Simulation summary

According to DFT-HSE06, Cu2SiS2Se (Imm2) has a volume of the unit cell of 227.0 Å³ and a number of atoms in the cell of 12. According to DFT-r2SCAN, La2PH2I (P-3m1) has a conventional cell volume (6 atoms) of 129.8 Å³. According to DFT-HSE06, Al5PtMoTi (Pmm2) has a cell volume V of 120.5 Å³, a number of atoms in the cell of 8 and a volume per atom of 15.07 Å³. According to DFT-PBE, Sn2ZnPt (P-3m1) has a conventional cell volume of 87.40 Å³ and a number of formula units Z of 1. According to DFT-r2SCAN, AlAg2Mg (Fm-3m) has a volume of the conventional unit cell (Z = 4) of 268.9 Å³. According to DFT-r2SCAN, Zn6Cd3BeS10 (Pm) has a unit cell volume of 412.2 Å³ and a number of atoms in the cell of 20. According to SevenNet-0 (machine-learned potential), VKCl6 (Imm2) has a unit-cell volume of 492.2 Å³ and a number of formula units Z of 2. According to DFT-PBEsol, Ga2Mg4BaSi (P4/mmm) has a unit-cell volume (Z = 1) of 187.5 Å³. At the DFT-r2SCAN level, HfSi3C4 (P3m1) shows a unit cell volume of 186.3 Å³ and a number of atoms in the cell of 16. According to DFT-r2SCAN, CsScI3 (P63/mmc) has a conventional cell volume of 412.5 Å³ and a number of atoms in the cell of 10. At the r2SCAN+rVV10 level, FeGd6Cl10 (P-1) shows a conventional cell volume of 465.6 Å³ and a number of atoms in the cell of 17. At the DFT-r2SCAN level, K4ZnAs2 (R-3m) shows a unit cell volume (hexagonal axes) of 765.0 Å³, a number of atoms in the cell of 21 and a volume per atom of 36.43 Å³. At the BEEF-vdW level, RbSiH2 (C2) shows a volume of the conventional unit cell of 410.0 Å³, a number of formula units Z of 4 and a volume per atom of 25.63 Å³. According to DFT-r2SCAN, Cu13As2 (P-1) has a cell volume of 183.6 Å³ and a number of atoms in the cell of 15. According to DFT-r2SCAN, Pd2Mg5 (Ibam) has a volume of the unit cell (28 atoms) of 519.7 Å³. According to SCAN+rVV10, rhombohedral double perovskite BiBa2SbO6 has a unit cell volume (hexagonal axes, Z = 3) of 467.2 Å³.